1. CrGeF<sub>4</sub> [C2/c]: PET-OMat-S (machine-learned potential) (remark: not the ground state) volume of the unit cell 350.2 Å³, number of formula units Z 4
2. In<sub>8</sub>Sn [I4/mmm]: DFT (r2SCAN) volume of the unit cell (18 atoms) 475.2 Å³, volume per atom 26.40 Å³
3. Sn<sub>3</sub>CuO<sub>4</sub> [P4mm]: PBE+D3(BJ) volume of the unit cell 135.7 Å³, number of atoms in the cell 8
4. Sr<sub>2</sub>Cu<sub>2</sub>ZnO<sub>2</sub>S<sub>2</sub> [I4/mmm]: SevenNet-0 (machine-learned potential) volume of the unit cell (18 atoms) 288.2 Å³, volume per atom 16.01 Å³
5. Bi<sub>4</sub>As<sub>3</sub>Se [Pm]: r2SCAN+rVV10 volume of the unit cell (Z = 1) 221.7 Å³
6. Ti<sub>2</sub>CrC<sub>2</sub>N [I4mm]: DFT-PBEsol volume of the unit cell (12 atoms) 110.2 Å³
7. 3C-Ag: optB86b-vdW volume of the unit cell 68.37 Å³, number of atoms in the cell 4, volume per atom 17.09 Å³
8. CaI<sub>2</sub> [P-3m1]: r2SCAN0 volume of the unit cell (Z = 1) 128.2 Å³
9. Mg<sub>2</sub>Ni [I4/mcm]: DFT (LDA) volume of the unit cell 193.0 Å³, number of atoms in the cell 12, volume per atom 16.09 Å³
10. NiBi [Fm-3m]: DFT-PBEsol volume of the unit cell (Z = 4) 154.4 Å³
11. Cu4O3 [I41/amd]: r2SCAN+U+rVV10 volume of the unit cell 329.3 Å³, number of formula units Z 4
12. Mg<sub>2</sub>Mn<sub>3</sub>O<sub>8</sub> [R-3m]: hybrid DFT (HSE06) volume of the unit cell (hexagonal axes, Z = 3) 422.0 Å³, volume per atom 10.82 Å³